HSE06 predicts that CaPd2Zn2 (Fmmm) has a theoretical band gap Eg of 0.00 eV.

r²SCAN+rVV10 gives a TaN (11-20) (P-62m)/PtO₂ (110) junction a d_min (film–substrate) of 1.97 Å.